DFT results

Ti2NbRh2Al5 (P4/mbm)
functional: r²SCAN
plasma energy ħω_p: 1.91 eV
root mean square (RMS) electron velocity on the Fermi surface: 2.91 ×10⁵ m/s
ρ·λ: 41.6 ×10⁻¹⁶ Ω m²
lowest plasma frequency ωp: 1.84 eV
largest intraband plasma frequency: 1.95 eV
ρ × λ (best axis): 39.0 ×10⁻¹⁶ Ω m²

LuNiGe3 (Cmmm)
functional: r²SCAN
plasma energy ħω_p: 4.28 eV
root mean square (RMS) electron velocity on the Fermi surface: 7.19 ×10⁵ m/s
ρ·λ: 20.7 ×10⁻¹⁶ Ω m²
lowest plasma frequency ωp: 2.60 eV
largest intraband plasma frequency: 5.02 eV
ρ × λ (best axis): 15.3 ×10⁻¹⁶ Ω m²

Fe6Rh3N (R-3m)
functional: r²SCAN
plasma energy ħω_p: 2.13 eV
root mean square (RMS) electron velocity on the Fermi surface: 1.95 ×10⁵ m/s
ρ·λ: 27.5 ×10⁻¹⁶ Ω m²
lowest plasma frequency ωp: 1.83 eV
largest intraband plasma frequency: 2.27 eV
ρ × λ (best axis): 25.8 ×10⁻¹⁶ Ω m²

Ba2SrSnN (P4/mmm)
functional: r2SCAN+rVV10
plasma energy ħω_p: 2.84 eV
root mean square (RMS) electron velocity on the Fermi surface: 4.10 ×10⁵ m/s
ρ·λ: 27.3 ×10⁻¹⁶ Ω m²
lowest plasma frequency ωp: 2.68 eV
largest intraband plasma frequency: 2.91 eV
ρ × λ (best axis): 25.1 ×10⁻¹⁶ Ω m²